Compound, Symmetry, Case, Theory, Remark, Result
AgCuAl₂Se₄, I4̄2m, point defect Hᵢ, HSE, -, E(−/+) - E_VBM 0.86 eV; E_CBM - E(−/+) 0.89 eV
BaAu2SnS4, C2221, "N on S's site, site 8c at 0.22 0.32 0.01", r2SCAN+rVV10 with HSE06 band edges, further charges may be stable, E(−/0) - E_VBM 0.25 eV; E_CBM - E(−/0) 1.23 eV
La₂(SeO₃)₃, Pnma, point defect Hf(La), HSE, -, E(−/+) - E_VBM 3.00 eV; E_CBM - E(−/+) 2.05 eV; E(3−/−) - E_VBM 3.98 eV; E_CBM - E(3−/−) 1.08 eV
ordered Mg₀.₇₅Hg₀.₂₅S, Pmn2₁, "point defect Al(Mg), on the 2a site, fractional coordinates 0, 0.17, 0", r2SCAN with HSE06 band edges, further charges may be stable, E(0/+) - E_VBM 2.77 eV; E_CBM - E(0/+) 0.45 eV
CdGaON, Pca2₁, point defect N(O), HSE, -, E(−/0) - E_VBM 0.90 eV; E_CBM - E(−/0) 0.76 eV
polar orthorhombic HfO₂, Pca2₁, Mg(Hf)-Ta(Hf), PBE0, the host may rearrange around Mg_Hf–Ta_Hf(+1), E(−/+) - E_VBM 1.60 eV
BaCa₅Te₆, C2/m, "point defect V(Ca), Wyckoff site 4g, x = 0, y = 0.33, z = 0", r2SCAN+rVV10 with HSE06 band edges, -, E(2−/−) - E_VBM 0.50 eV; E_CBM - E(2−/−) 1.76 eV
Mg2GaSbN4, Pmn21, W on Sb's site, HSE, -, E(0/+) - E_VBM 2.61 eV; E_CBM - E(0/+) 0.03 eV
InGaZnO₄, P2/m, "Li(Zn)-V(In), ordered mixed crystal", r²SCAN, the host may rearrange around Li_Zn–v_In(-1); Li_Zn–v_In can rearrange into a lower defect, E(3−/−) - E_VBM 0.69 eV
SrZnAsF, P4/nmm, Al on Zn's site, HSE, further charges may be stable, E(0/+) - E_VBM 1.49 eV; E_CBM - E(0/+) 0.01 eV
Ba₃ThSe₅S₂, Imm2, point defect V(Th), DD-RSH-CAM, -, E(3+/4+) - E_VBM 0.41 eV; E_CBM - E(3+/4+) 2.55 eV; E(0/+) - E_VBM 0.94 eV; E_CBM - E(0/+) 2.01 eV; E(2−/0) - E_VBM 1.45 eV; E_CBM - E(2−/0) 1.50 eV
Ca2Ge, Fm-3m, interstitial Li, r2SCAN with HSE06 band edges, -, E(0/+) - E_VBM 1.01 eV; E_CBM - E(0/+) 0.02 eV
orthorhombic Zr₂WO₄(PO₄)₂, -, point defect Wᵢ, HSE, further charges may be stable, E(5+/6+) - E_VBM 0.34 eV; E_CBM - E(5+/6+) 4.94 eV; E(3+/4+) - E_VBM 2.28 eV; E_CBM - E(3+/4+) 2.99 eV
zinc-blende InP, F4̄3m, point defect Siᵢ, DD-RSH-CAM, further charges may be stable, E(0/2+) - E_VBM 1.41 eV; E_CBM - E(0/2+) 0.05 eV
AsSe₂, C2, "point defect V(Se), Wyckoff position 4c at (0.03, 0.28, 0.93)", r2SCAN+rVV10 with HSE06 band edges, "further charges may be stable; From another starting structure this defect rearranged the whole cell, so a lower form exists, its energies are upper limits, and its levels may be wrong", E(0/2+) - E_VBM 0.07 eV; E_CBM - E(0/2+) 1.69 eV; E(2−/0) - E_VBM 1.25 eV; E_CBM - E(2−/0) 0.52 eV
TlPt2Se3, P-3m1, O on Se's site, r2SCAN with HSE06 band edges, -, E(−/0) - E_VBM 0.92 eV; E_CBM - E(−/0) 0.07 eV; E(2−/−) - E_VBM 0.94 eV; E_CBM - E(2−/−) 0.05 eV
Bi3In5S12, C2/m, "Mn on In's site, site 4i at 0.4 0 0.01", HSE, -, E(4+/5+) - E_VBM 0.47 eV; E_CBM - E(4+/5+) 1.62 eV; E(3+/4+) - E_VBM 0.55 eV; E_CBM - E(3+/4+) 1.53 eV
CuGaOS, P2₁/c, point defect N(S), r2SCAN with HSE06 band edges, -, E(−/0) - E_VBM 0.13 eV; E_CBM - E(−/0) 1.21 eV
C₂₀H₄₄Li₂N₄, P1̄, "point defect V(N), on the 2i (0.11, 0.59, 0.21) site", r2SCAN+rVV10 with HSE06 band edges, further charges may be stable, E(−/+) - E_VBM 2.65 eV; E_CBM - E(−/+) 1.69 eV
ordered Hg₀.₅Zn₀.₅S, Cm, "point defect La(Hg), on the 2a site, fractional coordinates 0.24, 0, 0.73", r2SCAN with HSE06 band edges, -, E(0/+) - E_VBM 1.51 eV; E_CBM - E(0/+) 0.01 eV
wurtzite GaN, P6₃mc, P(N)-Nᵢ, r²SCAN, -, E(0/+) - E_VBM 1.11 eV; E(−/0) - E_VBM 2.30 eV
Cu₂O, Pn3̄m, point defect N(O), r2SCAN with HSE06 band edges, -, E(−/0) - E_VBM 0.25 eV; E_CBM - E(−/0) 1.78 eV
Ba₂SrAs₄, Fdd2, "point defect Te(As), 16b site (0.09, 0.33, 1.0)", r2SCAN+rVV10 with HSE06 band edges, -, E(0/+) - E_VBM 0.56 eV; E_CBM - E(0/+) 0.62 eV; E(−/0) - E_VBM 0.84 eV; E_CBM - E(−/0) 0.34 eV
CdBeTe₂, I4̄2d, point defect Te(Cd), HSE, -, E(2−/−) - E_VBM 1.87 eV; E_CBM - E(2−/−) 0.86 eV
Cu₂BeSiS₄, I4̄2m, point defect N(S), r2SCAN with HSE06 band edges, -, E(−/0) - E_VBM 0.86 eV; E_CBM - E(−/0) 1.85 eV
BaNdGaO₄, P2₁2₁2₁, point defect Zr(Nd), r2SCAN with HSE06 band edges, 4f levels left out, E(−/+) - E_VBM 4.06 eV; E_CBM - E(−/+) 1.41 eV
Pb(OH)I, Pnma, N on O's site, r2SCAN with HSE06 band edges, -, E(+/2+) - E_VBM 0.68 eV; E_CBM - E(+/2+) 3.00 eV; E(0/+) - E_VBM 0.74 eV; E_CBM - E(0/+) 2.94 eV; E(−/0) - E_VBM 0.89 eV; E_CBM - E(−/0) 2.79 eV
Ba(N₃)₂, P2₁/m, "point defect Si(N), atomic position 2e: 0.35, 0.25, 0.89", r2SCAN with HSE06 band edges, -, E(2+/3+) - E_VBM 1.19 eV; E_CBM - E(2+/3+) 3.90 eV; E(−/0) - E_VBM 2.40 eV; E_CBM - E(−/0) 2.69 eV
Ba₂LaBiO₆, C2/m, point defect V(Ba), r2SCAN with HSE06 band edges, -, E(2+/4+) - E_VBM 0.42 eV; E_CBM - E(2+/4+) 3.08 eV; E(+/2+) - E_VBM 0.82 eV; E_CBM - E(+/2+) 2.68 eV
SiP₂O₇, P6₃/m, "point defect Cl(O), on the 12i (0.06, 0.33, 0.09) site", r2SCAN with HSE06 band edges, -, E(−/+) - E_VBM 4.80 eV; E_CBM - E(−/+) 3.38 eV
hexagonal La₂O₃, -, N(O)-Sr(La), r²SCAN, the host may rearrange around N_O–Sr_La(+2); the host may rearrange around N_O–Sr_La(+1), E(+/2+) - E_VBM 1.25 eV
post-aragonite BaCO₃, -, point defect Oᵢ, DD-RSH-CAM, further charges may be stable, E(−/0) - E_VBM 3.74 eV; E_CBM - E(−/0) 5.06 eV; E(2−/−) - E_VBM 3.87 eV; E_CBM - E(2−/−) 4.92 eV